Calculated properties

With DFT (r2SCAN), we obtain for the O 1s core level of Al4CO4 (Cmc21) (reference: IrO2, in space group 136) a binding energy from the valence band top of 529.60 eV, a binding energy shift of -0.40 eV, an initial state part of the shift of -3.06 eV and a screening part of the shift of 2.66 eV.
Calculations on the Hf 4f core level of Hf3SiO8 (I-42m) (reference: hafnium, in space group 194) with DFT (r2SCAN) yield a binding energy from the valence band top of 14.47 eV, a binding energy shift of 0.27 eV, an initial state part of the shift of -1.69 eV and a screening part of the shift of 1.96 eV.